Compound & Space group & Case & Theory & Remark & Result \\
\hline
amorphous HfO$_{2}$ with a crystalline W$_{3}$MoN$_{4}$ metal gate, with 7 interfacial O atoms per nm² & - & - & r2SCAN meta-GGA & a learned potential made the glass & electrode work function (WF) after interface cleavage 6.424 eV \\
VMoNi$_{4}$ & Pmmn & SL with (m, n) = (2, 2) & DFT (PBEsol) & - & bulk modulus 249 GPa \\
RbK₂Mg₂F₇ & I4/mmm & - & r2SCAN meta-GGA & - & effective mass of electrons 0.61 m_0 \\
La2V2N5 & C2/m & - & r2SCAN meta-GGA & - & number of electrons in occupied 5d states per La atom 1.3; DOS-weighted average of E − E$_{F}$ over occupied La 5d states -3.99 eV; number of electrons in occupied 4f states per La atom 0.2; DOS-weighted average of E − E$_{F}$ over occupied La 4f states -2.88 eV; number of electrons in occupied 3d states per V atom 3.2; DOS-weighted average of E − E$_{F}$ over occupied V 3d states -4.26 eV \\